DFT results

compound, symmetry, method, isotropic Eliashberg Tc (r2SCAN) [K]
Nb₂GeB₂, P6₃/mmc, isotropic Eliashberg theory in r2SCAN, 0.3